{"compound": "Ni2SbZr", "space_group": "P6_3/mmc, no. 194", "method": "PET-OMat-S (machine-learned potential)", "volume [Å³/atom]": 16.1}
{"compound": "AlMo8V2", "space_group": "C2/m, no. 12", "method": "r²SCAN", "ρλ along the worst axis [×10⁻¹⁶ Ω m²]": 17.0}
{"compound": "Ca4MgSr15", "space_group": "P4/mmm, no. 123", "method": "r²SCAN", "mass per unit volume [g/cc]": 2.41}
{"compound": "Cr3SiTi2", "space_group": "P6_3/mmc, no. 194", "method": "r²SCAN", "plasma energy ħω_p [eV]": 3.75, "Fermi-surface rms average of vF [×10⁵ m/s]": 2.81, "ρλ [×10⁻¹⁶ Ω m²]": 10.4, "smallest intraband plasma frequency [eV]": 3.74, "maximum plasma energy ħω_p [eV]": 3.76, "resistivity scaling figure of merit ρλ for the best axis [×10⁻¹⁶ Ω m²]": 10.0}
{"compound": "Ni4YZr", "space_group": "F-43m, no. 216", "method": "r²SCAN", "formation energy [eV atom⁻¹]": -0.34}
{"compound": "Li2BaCd2Ge2", "space_group": "R-3m", "method": "r2SCAN + spin-orbit coupling", "remark": "The undoped crystal's own electrons and holes change the coefficient by 10 μV/K or more up to 10²¹ per cm³ at 300 K, up to 10²¹ at 600 K and up to 10²¹ at 900 K, and the second set's often at heavier doping and lower temperature too. Those values, of which some even have their sign reversed, hang on the overlap, and on giving electrons and holes the same relaxation time. r2SCAN can close a real gap. HSE06 gives these bands no gap", "Seebeck tensor component Scc at 300 K without doping [μV K⁻¹]": -33, "Seebeck tensor component Scc at 600 K without doping [μV K⁻¹]": -60, "Seebeck tensor component Scc at 900 K without doping [μV K⁻¹]": -78}
{"compound": "Ca3In2N4", "space_group": "C2/c, no. 15", "method": "r²SCAN", "conduction-band effective mass [m0]": 0.22}
{"compound": "FeScF5", "space_group": "P21/c", "method": "r2SCAN+U", "shear modulus [GPa]": 25.6, "Young's modulus E [GPa]": 62.3, "Poisson ratio": 0.22, "mass per unit volume [g/cc]": 3.23, "bulk modulus (K) [GPa]": 35.6, "AU": 2.5}
{"compound": "Ga2LaPt2", "space_group": "I4/mmm, no. 139", "method": "r²SCAN", "intensity reflection coefficient at 450 nm [%]": 39, "intensity reflection coefficient at 550 nm [%]": 44, "intensity reflection coefficient at 633 nm [%]": 57, "intensity reflection coefficient at 650 nm [%]": 58}
{"compound": "O4WZr", "space_group": "I4_1/amd, no. 141", "method": "r2SCAN+U", "electric field gradient Vzz at O [×10²¹ V/m²]": -3.01, "asymmetry parameter of the electric field gradient at O": 0.98, "abs(CQ) for O [MHz]": 1.86, "highest O NQR frequency [MHz]": 0.495}
{"compound": "CeLiS4Zr", "space_group": "Imma, no. 74", "method": "r²SCAN", "Ce 5d electron count per atom (filled states)": 1.7, "Ce 4f electron count per atom (filled states)": 1.1, "Zr 4d electron count per atom (filled states)": 2.5, "S 3p electron count per atom (filled states)": 4.7, "EF-referenced center of mass of the occupied S 3p partial DOS [eV]": -3.46}
{"compound": "AgAu4Ga3La2", "space_group": "C222, no. 21", "system": "point defect In_{Au} (site 2 of 3), substitution level 1/12", "method": "r²SCAN", "energy of substitution [eV]": 0.27}
{"compound": "Ca2HfO6Sc", "space_group": "P2_1/c, no. 14", "method": "r²SCAN", "saturation magnetic polarisation Js [T]": 0.092, "P(EF) [%]": -100}
{"compound": "hexagonal perovskite Ba5Nb4O15", "system": "point defect Re_{Nb} (6-fold site), substitution level 1/4", "method": "PBEsol", "energy of substitution [eV]": 4.69}
{"compound": "As16Te3", "space_group": "R-3m, no. 166", "method": "r2SCAN+rVV10", "density of states at the Fermi energy including spin-orbit interaction [per eV per atom]": 0.10}
{"compound": "Cu5La4Y", "space_group": "P4/mmm, no. 123", "method": "r²SCAN", "Cu 3d electron count per atom (filled states)": 9.7, "EF-referenced center of mass of the occupied Cu 3d partial DOS [eV]": -3.06}